Computed values

## B3Al3As2Sb4 in P3m1
PET-OMAD-S (machine-learned potential) results
cell volume V: 256.0 Å³
number of formula units Z: 1
volume per atom: 21.33 Å³

## Rb2Se5 in #19
r2SCAN+rVV10 results
cell volume V (Z = 4): 876.1 Å³

## Pb3CoTa2O9 in #35
PBE+U results
unit cell volume: 414.0 Å³
number of atoms in the cell: 30

## KTaO3 in #221
SCAN results
volume of the unit cell (5 atoms): 63.20 Å³
volume per atom: 12.64 Å³